Simulation summary

Within r²SCAN, SnCu2Ag (space group R-3m) is found to have a volume of the conventional unit cell (hexagonal axes) of 379.5 Å³ and a number of atoms in the cell of 24.
Within r2SCAN+rVV10, PuAc2Na3Se6 (space group C2/m) is found to have a volume of the conventional unit cell (Z = 2) of 691.9 Å³.